Mg$_2$Pb$_4$S$_5$Se [Pmm2], point defect $\mathrm{Vac_{S}}^{0}$ (site 2 of 5), 24-atom host supercell, chemical potentials taken from the elemental phases
functional: DFT (LDA)
remark: doubtful: it includes the strain energy of another functional's geometry
formation energy E$_f$: 2.69 eV

Na$_2$SrPbCl$_6$ [R3], point defect $\mathrm{H_{i}}^{0}$, 40-atom host supercell, chemical potentials taken from the elemental phases
functional: DFT (PBEsol)
formation energy E$_f$: 2.60 eV

Pt2Cu [P-1], neutral Cu vacancy (next to 2 Cu and 10 Pt), 36-atom cell, Pt-rich
functional: SevenNet-l3i5 (machine-learned potential)
formation energy E$_f$: 0.75 eV

TlGaO$_2$ [Ima2], point defect $\mathrm{Ar_{i}}^{0}$, 32-atom host supercell, chemical potentials taken from the elemental phases
functional: hybrid DFT (HSE06)
remark: doubtful: it includes the strain energy of another functional's geometry
formation energy E$_f$: 4.10 eV

In3GaAl2P6 [Cm], neutral Cu interstitial, 36-atom cell, from the pure elements
functional: r²SCAN+D3(BJ)-ATM
formation energy E$_f$: 1.96 eV

HfVCo$_4$ [F$\bar{4}$3m], point defect $\mathrm{Va_{Hf}}^{0}$, 24-atom host supercell, chemical potentials taken from the elemental phases
functional: optB86b-vdW
remark: doubtful: it includes the strain energy of another functional's geometry
formation energy E$_f$: 3.14 eV

beryllium selenide [P4/nmm], point defect $\mathrm{H_{i}}^{0}$, 64-site supercell, μ_Se at the Se-rich limit
functional: rVV10
formation energy E$_f$: 2.34 eV

Ru$_2$IrCuAl$_4$ [P4/mmm], point defect $\mathrm{Ir_{Ru}}^{0}$ (site 1 of 2), 32-atom host supercell, chemical potentials taken from the elemental phases
functional: MACE-MPA-0 (machine-learned potential)
formation energy E$_f$: -0.64 eV

Y$_2$RuCoSi$_2$ [P$\bar{4}$m2], point defect $\mathrm{H_{i}}^{0}$, 24-atom host supercell, chemical potentials taken from the elemental phases
functional: hybrid DFT (HSE06)
remark: doubtful: it includes the strain energy of another functional's geometry
formation energy E$_f$: -0.63 eV

Co2Ni2InSb [P-6m2], neutral In vacancy, 36-atom cell, from the pure elements
functional: PET-OMat-S (machine-learned potential)
remark: not the ground state
formation energy E$_f$: -0.13 eV

CaSc$_2$Zn$_9$ [C2/m], point defect $\mathrm{Zn_{Sc}}^{0}$, 36-atom host supercell, chemical potentials taken from the elemental phases
functional: hybrid DFT (HSE06)
remark: doubtful: it includes the strain energy of another functional's geometry
formation energy E$_f$: 0.87 eV

MgSn$_2$ [R32], point defect $\mathrm{Vac_{Sn}}^{0}$ (next to 6 Mg and 6 Sn), 24-site supercell, μ_Sn at the Sn-rich limit
functional: PET-OMat-S (machine-learned potential)
formation energy E$_f$: 0.68 eV

La$_2$MgMnO$_6$ [R$\bar{3}$], point defect $\mathrm{Vac_{Mn}}^{0}$, Mn-rich limit
functional: r²SCAN+U
formation energy E$_f$: 11.08 eV

tetragonal diiron boride, point defect $\mathrm{Vac_{B}}^{0}$, B-rich limit
functional: DFT (r2SCAN)
formation energy E$_f$: 1.65 eV

half-Heusler MgNiBi, point defect $\mathrm{Vac_{Ni}}^{0}$, Ni-rich limit
functional: DFT (r2SCAN)
formation energy E$_f$: 0.09 eV

RbInP [C2/m], point defect $\mathrm{Vac_{In}}^{0}$, 36-atom host supercell, chemical potentials taken from the elemental phases
functional: DFT (r2SCAN)
formation energy E$_f$: 2.82 eV

TiMnIr2Co2Al2 [P-4m2], neutral Co-on-Ti antisite, 32-atom cell, from the pure elements
functional: MACE-MPA-0 (machine-learned potential)
formation energy E$_f$: 1.94 eV

yttrium orthovanadate [I4$_1$/amd], point defect $\mathrm{Va_{Y}}^{0}$, Y-rich limit
functional: DFT (r2SCAN)
formation energy E$_f$: 16.15 eV

MnAu$_4$Al$_2$ [I4/mmm], point defect $\mathrm{Vac_{Al}}^{0}$, 28-atom host supercell, chemical potentials taken from the elemental phases
functional: hybrid DFT (HSE06)
remark: doubtful: it includes the strain energy of another functional's geometry
formation energy E$_f$: 1.20 eV

Sr$_3$Rh$_7$Cu$_2$ [C2/m], point defect $\mathrm{Vac_{Cu}}^{0}$, 36-atom host supercell, chemical potentials taken from the elemental phases
functional: DFT (r2SCAN)
formation energy E$_f$: 1.19 eV

Ga$_3$Al$_3$PAs$_5$ [P1], point defect $\mathrm{Vac_{Al}}^{0}$ (site 1 of 3), 24-atom host supercell, chemical potentials taken from the elemental phases
functional: DFT (r2SCAN)
formation energy E$_f$: 4.57 eV

SnTeS$_4$, point defect $\mathrm{Vac_{Te}}^{0}$ in a sheet, 36-atom host supercell, chemical potentials taken from the elemental phases
functional: DFT (PBEsol)
formation energy E$_f$: 3.54 eV

SrAu2In2 [Pnma], neutral In vacancy, site 4c at 0.1 0.25 0.45, In-rich
functional: DFT (r2SCAN)
remark: ends as Au on In's site beside a vacancy of Au
formation energy E$_f$: 1.11 eV

Sr$_2$CuO$_2$At [R$\bar{3}$m], point defect $\mathrm{Cu_{At}}^{0}$, 42-atom host supercell, chemical potentials taken from the elemental phases
functional: r²SCAN+rVV10
formation energy E$_f$: 4.42 eV